## Hf2BiAgO6 (R3)
DFT-r2SCAN results
volume of the conventional unit cell (hexagonal axes, Z = 3): 404.7 Å³
volume per atom: 13.49 Å³

## SnMgS2 (Pmmm)
PET-OMat-S (machine-learned potential) results
conventional cell volume (Z = 3): 259.3 Å³

## Sn2ZnPt (P-3m1)
DFT-r2SCAN results
volume of the conventional unit cell: 84.06 Å³
number of formula units Z: 1

## Mg4SSeTe2 (P-42m)
DFT-PBEsol results
unit cell volume: 228.1 Å³
number of atoms in the cell: 8

## Mo2FeRbO8 (P-3m1)
RPBE results
volume of the unit cell (Z = 1): 244.3 Å³

## RuReV4 (P4/mmm)
DFT-r2SCAN results
unit-cell volume (6 atoms): 80.28 Å³

## Os2Ti (P63/mmc)
DFT-PBEsol results
unit cell volume (12 atoms): 183.9 Å³

## W4TiSi3C8 (P3m1)
DFT-PBEsol results
volume of the unit cell (Z = 1): 189.3 Å³

## Na2CsSbSe3S (Cm)
r2SCAN+SOC results
conventional cell volume (Z = 2): 525.9 Å³
volume per atom: 32.87 Å³

## Ca9Ge3O2 (P-3m1)
DFT-r2SCAN results
volume of the unit cell: 322.3 Å³
number of formula units Z: 1

## Sb4SeTe5 (P1)
PET-OMat-S+D3(BJ) (machine-learned potential) results
conventional cell volume: 308.4 Å³
number of formula units Z: 1

## Hf3Ir (Pm-3n)
MACE-MPA-0 (machine-learned potential) results
unit cell volume (8 atoms): 155.8 Å³

## RuPtS4 (Cmmm)
PET-OMat-S (machine-learned potential) results
volume of the conventional unit cell: 219.0 Å³
number of atoms in the cell: 12

## TaAg2NaS4 (Fmm2)
r2SCAN+rVV10 results
unit cell volume: 705.6 Å³
number of atoms in the cell: 32
volume per atom: 22.05 Å³

## InAl3N2As2 (Cm)
HSEsol results
unit-cell volume (16 atoms): 261.4 Å³

## Pt2Ni4W3 (P21/m)
DFT-r2SCAN results
cell volume (Z = 2): 237.8 Å³

## chalcopyrite SnCdP2 (I-42d)
DFT (LDA) results
conventional cell volume (Z = 4): 390.2 Å³

## GaLiS2 (I-42d)
DFT-HSE06 results
volume of the conventional unit cell: 319.3 Å³
number of formula units Z: 4

## Cd2Zn2Se3Te (R3m)
DFT-HSE06 results
volume of the conventional unit cell (hexagonal axes): 660.6 Å³
number of formula units Z: 3
volume per atom: 27.53 Å³

## CrRu2In (R-3m)
DFT-HSE06 results
remark: not the ground state; doubtful
volume of the conventional unit cell (hexagonal axes, 12 atoms): 180.7 Å³
volume per atom: 15.06 Å³

## Sn4PbO9 (C2)
r2SCAN+rVV10 results
unit cell volume: 432.1 Å³
number of formula units Z: 2

## NH4MgF3 (P-4m2)
rev-vdW-DF2 results
conventional cell volume: 68.40 Å³
number of formula units Z: 1
volume per atom: 7.600 Å³

## cubic BAs
DFT-PBEsol results
volume of the unit cell: 109.1 Å³
number of formula units Z: 4
volume per atom: 13.63 Å³

## In2BiLaO6 (R32)
DFT-PBEsol results
volume of the conventional unit cell (hexagonal axes): 415.7 Å³
number of atoms in the cell: 30